- Co1 Pd1 Ru1 Si6 (Imm2): PBE unit-cell volume 260.9 Å³, number of formula units Z 2, volume per atom 14.50 Å³
- In2 Mg4 N1 (I41/amd): MACE-MPA-0 (machine-learned potential) cell volume (28 atoms) 508.4 Å³
- O8 Sn3 V2 (C2): rev-vdW-DF2 unit cell volume 402.3 Å³, number of atoms in the cell 26, volume per atom 15.47 Å³
- Ag2 Mg1 Mo1 Se4 (I-4): HSE06 (remark: not the ground state) unit cell volume 425.1 Å³, number of formula units Z 2
- HfNb2Si3Ge3 (C2): PBEsol unit-cell volume (Z = 2) 279.5 Å³, volume per atom 15.53 Å³
- B1 Ga1 In2 N4 (P3m1): PBEsol conventional cell volume 96.08 Å³, number of formula units Z 1
- BaLaThTe3 (P3m1): r2SCAN unit-cell volume 215.2 Å³, number of atoms in the cell 6
- Mg1 Pb3 Se3 Te1 (R3m): PBEsol conventional cell volume (hexagonal axes) 729.0 Å³, number of atoms in the cell 24, volume per atom 30.37 Å³
- As2 Cs2 Sn1 (Ibam): PBE volume of the unit cell 834.2 Å³, number of formula units Z 4
- cadmium gallium selenide (P-42m): PET-OMAD-S+D3(BJ) (machine-learned potential) volume of the conventional unit cell (7 atoms) 169.5 Å³
- K4P3Br3 (Cm): PBE+D4 unit cell volume (20 atoms) 773.0 Å³, volume per atom 38.65 Å³
- In1 Ni4 (Imma): PET-OMat-S (machine-learned potential) volume of the unit cell 253.1 Å³, number of atoms in the cell 20, volume per atom 12.65 Å³
- Sr2LuO2(BO3) (Pm): HSE06 volume of the conventional unit cell 130.0 Å³, number of atoms in the cell 9
- Cd1 Ga4 P4 Se1 (R3m): vdW-DF-cx unit-cell volume (hexagonal axes, 30 atoms) 667.4 Å³
- Ag2 Ca1 La1 Pb2 (P-3m1): LDA volume of the conventional unit cell 147.8 Å³, number of formula units Z 1
- Au2 Cl30 Na8 Te5 (P-1): r²SCAN+rVV10 conventional cell volume 1202 Å³, number of atoms in the cell 45
- Cu1 In1 (P63/mmc): PET-OMat-S (machine-learned potential) volume of the conventional unit cell (Z = 2) 77.70 Å³
- Os2 P2 Rb1 (I4/mmm): r²SCAN+rVV10 volume of the conventional unit cell (10 atoms) 209.1 Å³
- PbSe (I4/mmm): LDA unit cell volume 108.2 Å³, number of formula units Z 2
- N5 Sr1 V1 Zr2 (I4/mcm): r2SCAN unit cell volume (36 atoms) 437.8 Å³, volume per atom 12.16 Å³
- Ag2 Al1 Ga1 Te4 (I-4): MS2 unit cell volume 477.3 Å³, number of atoms in the cell 16
- WGaCl6 (F-43m): PET-MAD-S 1.6 (machine-learned potential) unit cell volume (Z = 4) 889.6 Å³
- Al3 As4 Ga1 (P2/m): SevenNet-l3i5 (machine-learned potential) volume of the conventional unit cell (8 atoms) 151.6 Å³
- Mg1 Pb3 Se2 Te2 (Cmm2): PET-OMAD-S (machine-learned potential) unit cell volume 484.8 Å³, number of formula units Z 2
- InO (I4/mmm): r2SCAN unit cell volume (Z = 4) 145.7 Å³, volume per atom 18.21 Å³
- Cd1 Mg2 Se4 Sn1 (C2/m): r2SCAN cell volume V (16 atoms) 366.3 Å³
- AgTaO3 (R3c): PBE unit-cell volume (hexagonal axes, 30 atoms) 374.1 Å³
- Cs1 Hg2 P1 (I41/amd): PBEsol volume of the unit cell (16 atoms) 692.7 Å³
- SnSi2Ge3 (Cmc21): PBEsol cell volume 562.0 Å³, number of formula units Z 4, volume per atom 23.42 Å³
- Cu1 Ni1 (Pmma): PET-OMat-S (machine-learned potential) unit cell volume 44.87 Å³, number of formula units Z 2
- Au1 Ni2 Sb1 (Fm-3m): PBEsol volume of the unit cell (16 atoms) 232.4 Å³
- Cd2 Hg1 Se4 Zn1 (Cm): Stillinger-Weber (force field) unit cell volume 423.8 Å³, number of formula units Z 2